{"formula": "NiFe5(PO4)6", "sg": "P1", "xc": "r²SCAN+U", "crystal density [g/cm^3]": 3.54}
{"formula": "glassy Si–Ca–Al–O (26.2 at.% Si, 5.7 at.% Ca, 3.9 at.% Al and 64.1 at.% O)", "xc": "r²SCAN+rVV10", "remark": "a learned potential made the glass", "volumetric mass density [g/cm^3]": 2.41}